DFT results

When MoTi5 (space group P6/mmm) is calculated with MACE-MPA-0 (machine-learned potential), the unit cell volume is 99.43 Å³ and the number of atoms in the cell is 6.

We ran r²SCAN+rVV10 on SrAl12Sb6Se10 (space group I-43m) and found that its unit cell volume is 1641 Å³ and its number of atoms in the cell is 58.